CuAlSSe [I4̄2d, no. 122], randomly substituted solid solution / DFT-HSE06 / band gap to the lowest conduction band at (0, 0, 1) on the Brillouin zone boundary: 3.03 eV
MnRa₂B₆O₁₂ [R3̄, no. 148] / DFT-HSE06 / calculated E_gap: 4.9 eV
TiLi₂N₂ [P3̄m1, no. 164] / DFT-r2SCAN / high-frequency dielectric constant: 8.83 / frequency of the lowest Γ-point optical mode: 112 cm⁻¹ / highest Γ-point phonon frequency including LO–TO splitting: 738 cm⁻¹ / average frequency ω_avg of the polar lattice vibrations: 114 cm⁻¹
TiNa₂Cl₄ [Pbam, no. 55] / r2SCAN+U / avg. Bader charge (Na): 0.89 e / avg. Bader charge (Ti): 1.54 e / avg. Bader charge (Cl): -0.83 e
RbIr2Sb2 [I4/mmm], interstitial C / r2SCAN+rVV10 / relaxation volume Ω_rel of an interstitial carbon atom: 17.3 Å³ / change in total cell magnetisation on addition of one carbon atom: 0.00 μ_B
PdAs₂F₁₂ [P1̄, no. 2], (011̄) face / r2SCAN+rVV10 / E_surf: 0.3 J m-2
Al₄Cu₁₅Si [P4/mmm, no. 123] / DFT-r2SCAN / reflectance trough wavelength: 530 nm / dip reflectance: 45 %
OsRuN4 [Pmn21], 2 + 2 superlattice / DFT-r2SCAN / ΔE_f: 0.4 eV atom⁻¹
ReNbSi [Ima2, no. 46] / DFT-r2SCAN / avg. Bader charge (Nb): 1.23 e / avg. Bader charge (Re): -0.76 e / avg. Bader charge (Si): -0.47 e
C₁₀H₄Br₂N₄S₄ [P2₁/c, no. 14], P = 2 GPa / r2SCAN+rVV10 / hole eff. mass (directional harmonic avg.): 1.039 m_0
RhY₄S₃ [Cmmm, no. 65] / DFT-r2SCAN (remark: metallic, and in good metals electrons carry most of the heat) / Pugh ratio (K/G): 1.91 / longitudinal wave speed c_L: 5.21 km/s / v_t: 2.89 km/s / Debye velocity: 3.22 km/s / Debye temperature: 343 K / minimum lattice thermal conductivity κ_min: 0.78 W/mK
ZnSn₂PbS₄ [Cm, no. 8] / DFT-PBEsol / bulk modulus: 35 GPa
Im-3m Fe(110) on P31c Si3N4(10-10) / r2SCAN+rVV10 / shortest nearest-neighbor distance across the interface: 1.96 Å / interface dipole (ID): -0.910 eV
SrCaAg2P2 [P-3m1], at 300 K / DFT-r2SCAN / 100 × F_cubic/F_harmonic at classical thermal displacements: 21 / Γ_4ph as a percentage of Γ_total for heat-carrying phonons: 14 / percentage contribution of tunneling to thermal conductivity: 5
Ni8RhTe8 [Fm-3m] / DFT-r2SCAN / ΔE_f: -0.2 eV atom⁻¹
amorphous Si4O5N2, H on O's site, mean over sites / DFT-HSE06 (remark: this method missed its lab check in oxides; a learned potential made the glass; HSE06 spreads holes too much in silica; only 3 of 6 sites gave a value) / vertical defect level above E_v, charge state +1 to 0: 3.60 eV / E_c − E_vert(+1→0): 1.77 eV